Calculated properties

DD-RSH-CAM gives Li4SiO4 (space group Cm) a theoretical VBM–CBM gap of 9.7 eV.